When Zn2PN3 [Cmc21] (temperature: 300, grain: 20, mass of: P, mass: 65.4) is calculated with Boltzmann equation in r2SCAN, with P's mass set to 65.4, the orientationally averaged lattice thermal conductivity κ_lat with boundary scattering in 20 nm grains and the mass of one element changed (r²SCAN-BTE, T = 300 K) is 4.49 W/m-K.
When Cs3InF4 [R3m] is calculated with PET-MAD-S 1.6+D3(BJ) (machine-learned potential), the volume per atom is 26.1 Å³ per atom.
We ran r2SCAN+U on Ni2PdO4 [Cmmm] (at 300 K) and found that its lattice contribution to the thermal conductivity is 17 W/m-K, its lattice thermal conductivity κ_l in the absence of isotopic disorder is 18 W/m-K, its polycrystalline lattice thermal conductivity (100 nm grain size) is 10 W/m-K, its phononic thermal diffusivity is 5.9 mm²/s, its isochoric volumetric heat capacity is 2.97 MJ/(m³ K) and its heat-capacity-weighted phonon–phonon linewidth in per cent of frequency is 1.8.
We ran MACE-MPA-0 (machine-learned potential) on AgSb3Te4 [I4/mmm] and found that its E_form is -0.06 eV atom⁻¹.
We ran GGA-PBEsol on Mg2CdZn2O5 [R-3m] (+1.5% uniaxial strain along [1-100]) and found that its frequency of the lowest Γ-point optical mode (negative values denote imaginary frequencies) is 70.89 cm⁻¹.
We ran r²SCAN on Au₅InGa [P4/mmm, No. 123] and found that its CIE 1976 lightness is 90, its CIE 1976 a* coordinate is -1, its CIELAB yellow-blue coordinate b* is 10 and its CIELAB chroma C* is 10.
We ran r²SCAN on TaW₂Mo₅ [I4/mmm, No. 139] and found that its unscreened plasma energy of the conduction electrons is 7.52 eV, its ħω of the lowest plasmon is 15.43 eV, its negative of the ratio of the real to the imaginary part of the permittivity at 633 nm is 0.03, its α_s (opaque sample) is 36 %, its visible light transmission (VLT) through a 10 nm film is 17 % and its spectral extent of optical hyperbolicity is 0.00 eV.
When Ca₆Sn₂NF [Fm-3m, No. 225] is calculated with r²SCAN, the averaged Ca self-IFC is 84 N/m, the averaged Sn self-IFC is 66 N/m, the averaged N self-IFC is 147 N/m and the averaged F self-IFC is 45 N/m.
When C₈H₁₂N₂O₄S₂Zn [P2₁, No. 4] is calculated with r2SCAN+rVV10, the ΔE(VB1–VB2) is 0.00 eV.
We ran DFT-LDA on PtRu₅Al₆ [Cmmm, No. 65] and found that its near-Fermi-level density of states (DOS, window half-width ≈ 0.4 eV) is 0.584 states/eV per atom.
When Ti₃Fe₂Al₃ [P-62m, No. 189] is calculated with r2SCAN with spin–orbit coupling, the μ₀M_spin is 0.17 T.
We ran r2SCAN+U on MnAu₂F₈ [P2₁/c, No. 14] and found that its magnitude of m_s(Mn) with SOC is 4.18 Bohr magnetons.